Computed values

When the Mössbauer signal from 121Sb nuclei in Y3SbAs2 (Immm, No. 71) is calculated with r2SCAN+rVV10, the isomer shift (IS) at the Sb site relative to InSb is 1.43 mm/s, the Sb Mössbauer quadrupole coupling constant e²qQ is 1.19 mm/s, the Vzz at the Sb nucleus is -2.70 ×10²¹ V/m² and the Sb-site field-gradient asymmetry parameter is 0.39.
When the Mössbauer signal from 121Sb nuclei in CuAgSbS4 (Imma, No. 74) is calculated with r2SCAN, the isomer shift (IS) at the Sb site relative to InSb is 0.80 mm/s, the Sb Mössbauer quadrupole coupling constant e²qQ is 0.92 mm/s and the Vzz at the Sb nucleus is -2.10 ×10²¹ V/m².
When the 121Sb Mössbauer spectrum of Sr4CoSbO8 (Cmmm) is calculated with r2SCAN, the isomer shift (IS) at the Sb site relative to InSb is 8.16 mm/s, the Sb Mössbauer quadrupole coupling constant e²qQ is -0.24 mm/s, the Vzz at the Sb nucleus is 0.54 ×10²¹ V/m² and the Sb-site field-gradient asymmetry parameter is 0.36.
When the 121Sb Mössbauer spectrum of NiCuSb2 (P-3m1) is calculated with r2SCAN, the isomer shift (IS) at the Sb site relative to InSb is -0.60 mm/s, the Sb Mössbauer quadrupole coupling constant e²qQ is -3.05 mm/s, the Vzz at the Sb nucleus is 6.95 ×10²¹ V/m² and the Sb-site field-gradient asymmetry parameter is 0.00.
We ran r2SCAN+rVV10 on the 121Sb Mössbauer spectrum of Rb2AgAlSb2 (Ibam) and found that its isomer shift (IS) at the Sb site relative to InSb is 0.83 mm/s, its Sb Mössbauer quadrupole coupling constant e²qQ is 1.62 mm/s, its Vzz at the Sb nucleus is -3.69 ×10²¹ V/m² and its Sb-site field-gradient asymmetry parameter is 0.96.
We ran r2SCAN+rVV10 on the Mössbauer signal from 121Sb nuclei in La5Sb2Te2 (Cmce, No. 64) and found that its isomer shift (IS) at the Sb site relative to InSb is 1.25 mm/s, its Sb Mössbauer quadrupole coupling constant e²qQ is 2.34 mm/s, its Vzz at the Sb nucleus is -5.34 ×10²¹ V/m² and its Sb-site field-gradient asymmetry parameter is 0.15.
We ran r2SCAN on the Mössbauer signal from 121Sb nuclei in Ca4SiSb (P4/mmm, No. 123) and found that its isomer shift (IS) at the Sb site relative to InSb is 1.82 mm/s, its Sb Mössbauer quadrupole coupling constant e²qQ is -0.15 mm/s, its Vzz at the Sb nucleus is 0.35 ×10²¹ V/m² and its Sb-site field-gradient asymmetry parameter is 0.00.